Calculated properties

Na$_2$CdGe in No. 194
functional: DFT (r2SCAN)
unit cell volume: 189.5 Å³
number of atoms in the cell: 8

Hf$_4$ZnGaN$_2$ in No. 187
functional: DFT (r2SCAN)
cell volume (Z = 1): 122.8 Å³

CdZn$_4$Se$_5$ in No. 119
functional: r2SCAN+rVV10
volume of the conventional unit cell: 470.6 Å³
number of formula units Z: 2

In3GaN4 in Amm2
functional: DFT-PBEsol
volume of the unit cell (16 atoms): 230.7 Å³

ilmenite NaSbO$_3$
functional: SevenNet-0+D3(BJ) (machine-learned potential)
volume of the conventional unit cell (hexagonal axes): 392.2 Å³
number of formula units Z: 6

C$_3$H$_5$I$_5$NNb in No. 33
functional: rVV10
unit cell volume (60 atoms): 1399 Å³

layered lithium cobalt oxide
functional: optB88-vdW
conventional cell volume (hexagonal axes, 12 atoms): 97.32 Å³

C15 Rh$_2$La in No. 227
functional: PET-MAD-S 1.6 (machine-learned potential)
cell volume: 450.7 Å³
number of formula units Z: 8

Mg$_2$PtO$_4$ in No. 1
functional: DFT (r2SCAN)
cell volume V: 310.2 Å³
number of formula units Z: 4
volume per atom: 11.08 Å³

antiperovskite Sr3PbO in Pm-3m
functional: PBE+D3
remark: doubtful
cell volume V (Z = 1): 137.9 Å³

MgHg2Se3 in Immm
functional: DFT-PBEsol
unit-cell volume: 268.0 Å³
number of formula units Z: 2
volume per atom: 22.33 Å³

thortveitite-type Mg$_2$As$_2$O$_7$ in No. 12
functional: SevenNet-0 (machine-learned potential)
unit cell volume (22 atoms): 270.7 Å³